DFT results

We ran r²SCAN on VSbO4 (P21/c) and found that its mean phonon frequency (V) is 297 cm-1, its mean phonon frequency (Sb) is 240 cm-1 and its mean phonon frequency (O) is 470 cm-1.

We ran r2SCAN+rVV10 on GeSe (R-3m) and found that its mean phonon frequency is 139 cm-1, its Debye temperature of the mean phonon frequency is 266 K, its widest phonon gap is 12 cm-1, its zero point energy is 25.8 meV/atom and its isochoric specific heat at 298 K is 0.315 J/(g K).

When β-ReCl4 is calculated with r2SCAN+rVV10, the mean phonon frequency (Re) is 143 cm-1 and the mean phonon frequency (Cl) is 208 cm-1.

We ran r²SCAN on CuMnTeS (R3m) and found that its mean phonon frequency (Cu) is 138 cm-1, its mean phonon frequency (Mn) is 156 cm-1, its mean phonon frequency (Te) is 107 cm-1 and its mean phonon frequency (S) is 244 cm-1.

We ran r²SCAN on the lithium scandium oxide LiScO2 (I4_1/amd) and found that its mean phonon frequency (Li) is 328 cm-1, its mean phonon frequency (Sc) is 302 cm-1 and its mean phonon frequency (O) is 412 cm-1.

When the gallium sulfide GaS (R-3m) is calculated with r2SCAN+rVV10, the mean phonon frequency (Ga) is 177 cm-1 and the mean phonon frequency (S) is 268 cm-1.

When the strontium calcium oxide Sr2CaO3 (P-3m1) is calculated with r²SCAN, the mean phonon frequency (Sr) is 151 cm-1, the mean phonon frequency (Ca) is 214 cm-1 and the mean phonon frequency (O) is 314 cm-1.

When YMgAl intermetallic (P-62m) is calculated with r²SCAN, the mean phonon frequency (Y) is 121 cm-1, the mean phonon frequency (Mg) is 220 cm-1 and the mean phonon frequency (Al) is 229 cm-1.

When Ag2PO3F (C2/c) is calculated with r²SCAN, the mean phonon frequency (Ag) is 76 cm-1, the mean phonon frequency (P) is 611 cm-1, the mean phonon frequency (O) is 471 cm-1 and the mean phonon frequency (F) is 339 cm-1.

We ran r²SCAN on LiAlAs2O7 (C2) and found that its mean phonon frequency (Li) is 327 cm-1, its mean phonon frequency (Al) is 400 cm-1, its mean phonon frequency (As) is 337 cm-1 and its mean phonon frequency (O) is 496 cm-1.

We ran r²SCAN on Na2SrMg(PO4)2 (C2/c) and found that its mean phonon frequency (Na) is 182 cm-1, its mean phonon frequency (Sr) is 126 cm-1, its mean phonon frequency (Mg) is 331 cm-1, its mean phonon frequency (P) is 652 cm-1 and its mean phonon frequency (O) is 491 cm-1.

We ran r2SCAN+U on CsMnGa2(PO4)3·2H2O (C2/c) and found that its mean phonon frequency (Cs) is 63 cm-1, its mean phonon frequency (Mn) is 191 cm-1, its mean phonon frequency (Ga) is 246 cm-1, its mean phonon frequency (H) is 1687 cm-1, its mean phonon frequency (P) is 647 cm-1 and its mean phonon frequency (O) is 498 cm-1.